First-principles data

MgSO4 (#31) / AM05 / computed widest gap near the Fermi level 5.855 eV / computed gap between filled and empty levels 5.855 eV
NbCl2BrI (#71) / optB86b-vdW / computed widest gap near the Fermi level 0.971 eV / computed gap between filled and empty levels 0.971 eV
Mg2GeO4 (#148) / SCAN0 / computed widest gap near the Fermi level 6.268 eV / computed gap between filled and empty levels 6.268 eV; vs measured: Mg2GeO4 (spinel, Fd-3m): optical gap = 5.1 eV (film, spectroscopic ellipsometry)
Ag4HgGe2S7 (#9), O_S (site 2 of 7), 1 in 14 / M05-2X / computed widest gap near the Fermi level 4.067 eV / computed gap between filled and empty levels 4.067 eV
Cs2Li3Br5 (#12), Te_Br (4-fold site), 1 in 15 / r2SCAN+D3(BJ) / computed widest gap near the Fermi level 2.783 eV / computed gap between filled and empty levels 0.978 eV
SrLa2S2F4 (#139), Hf_La, 1 in 10 / r²SCAN / computed widest gap near the Fermi level 2.152 eV / computed gap between filled and empty levels 0.000 eV
KNaOsCl6 (#149) / r²SCAN (remark: doubtful: the cells may differ in a second way, such as a distortion that only some of them made, so their differences needn't come from the stated change) / computed widest gap near the Fermi level 0.721 eV / computed gap between filled and empty levels 0.000 eV
Pb2ZrTiO6 (#25), F_O (next to 2 Ti), 8.33% F / r²SCAN / computed widest gap near the Fermi level 2.389 eV / computed gap between filled and empty levels 0.047 eV
Pb8Se5Te3 (#166) / HSE06 / computed widest gap near the Fermi level 0.922 eV / computed gap between filled and empty levels 0.922 eV
ZrTiPt2Si2 (#115), V_Si^0 (site 2 of 2), 48-atom cell / r²SCAN / computed widest gap near the Fermi level 0.469 eV / computed gap between filled and empty levels 0.163 eV
In2Al3P5 (#119) / DD-RSH-CAM / computed widest gap near the Fermi level 2.193 eV / computed gap between filled and empty levels 2.193 eV
In3Ga3P2As4 (P1), Se substituting for As (site 3 of 4), 1 in 8 / HSE06 / computed widest gap near the Fermi level 0.548 eV / computed gap between filled and empty levels 0.000 eV